MgCdZn2O4 (space group P3m1, #156) | PET-OMAD-S (machine-learned potential) | unit cell volume: 102.7 Å³ | number of formula units Z: 1
Cu2ScAlO4 (space group P-3m1, #164) | r2SCAN | cell volume V (8 atoms): 90.46 Å³ | volume per atom: 11.31 Å³
C4N5Te3 (space group P-1, #2) | r²SCAN+D3(BJ) | volume of the unit cell (Z = 2): 393.2 Å³ | volume per atom: 16.39 Å³
NHS2O4F2 (space group P21, #4) | r²SCAN+D4 | volume of the unit cell (20 atoms): 258.2 Å³
CaBi2O4 (space group Fdd2) | PBEsol | unit cell volume (Z = 8): 905.5 Å³
NaTlO2 (space group R-3m, #166) | PBEsol | cell volume V (hexagonal axes): 161.0 Å³ | number of formula units Z: 3
Hf2NiGa3 (space group Cm, #8) | r2SCAN | conventional cell volume (Z = 2): 193.4 Å³ | volume per atom: 16.12 Å³
TiMn2 (space group P63/mmc) | PBE0 | volume of the conventional unit cell: 199.9 Å³ | number of formula units Z: 4
Ni2Si (space group P-62m) | r²SCAN+rVV10 | unit-cell volume (9 atoms): 95.70 Å³ | volume per atom: 10.63 Å³
cupric oxide (space group P3m1, #156) | HSE06 (remark: doubtful: a missing or small moment may come from starting with too little spin, or none) | volume of the unit cell: 134.3 Å³ | number of formula units Z: 6
SrZrO3 (space group Pnma) | vdW-DF2 | cell volume V: 294.4 Å³ | number of formula units Z: 4
Li2Tl2GeTe4 (space group Fmm2) | r²SCAN+rVV10 | cell volume: 1049 Å³ | number of formula units Z: 4